Computed values

Calculations on orthorhombic Ti2SiGe in Pmmm, no. 47 with r2SCAN yield a unit cell volume (4 atoms) of 60.88 Å³ and a volume per atom of 15.22 Å³.
With r2SCAN+rVV10, we obtain for Cs2GaBiH2 in Imm2 a cell volume (Z = 2) of 337.4 Å³.
With PBEsol, we obtain for monoclinic Ta2Ru2NiCo3 intermetallic in C2/m, no. 12 a volume of the conventional unit cell (Z = 2) of 202.3 Å³.
Calculations on monoclinic Ba2SiN2Cl2 in C2/m, no. 12 with SevenNet-0 (machine-learned potential) yield a unit cell volume of 373.0 Å³, a number of atoms in the cell of 14 and a volume per atom of 26.64 Å³.
With r2SCAN, we obtain for monoclinic sodium bismuth chromium selenide (Na2BiCrSe4) in P2/m, no. 10 a unit cell volume of 192.4 Å³ and a number of formula units Z of 1.
With r2SCAN, we obtain for CoNi3As4 in P63/mmc a unit cell volume of 223.0 Å³, a number of formula units Z of 2 and a volume per atom of 13.94 Å³.
With r2SCAN, we obtain for orthorhombic PtAuGa2 intermetallic in Pmc2_1, no. 26 a conventional cell volume (8 atoms) of 133.8 Å³.
With PBEsol, we obtain for tetragonal lanthanum nickel silicide (LaNiSi) in I4_1md, no. 109 a volume of the unit cell (Z = 4) of 236.7 Å³.
Calculations on Fe3O2F5 in P-1 with r2SCAN+U yield a unit-cell volume (20 atoms) of 225.2 Å³.
With PBEsol, we obtain for rhombohedral Pd3CuNi2In6 intermetallic in R-3, no. 148 a cell volume (hexagonal axes, 36 atoms) of 672.1 Å³.
With PBEsol, we obtain for Hf3TiAu4 in Fmm2 a unit cell volume of 584.7 Å³ and a number of formula units Z of 4.
Calculations on cubic strontium rhodium arsenide (SrRh4As12) in Im-3, no. 204 with r2SCAN yield a cell volume of 637.2 Å³, a number of atoms in the cell of 34 and a volume per atom of 18.74 Å³.